DFT results

With PBEsol, we obtain for ordered LiSi₀.₅Ge₁.₅As₃ (P1) a unit cell volume (12 atoms) of 269.3 Å³. With r2SCAN+rVV10, we obtain for Ge2Sb2SeTe4 (Cm) a unit cell volume of 541.4 Å³, a number of atoms in the cell of 18 and a volume per atom of 30.08 Å³.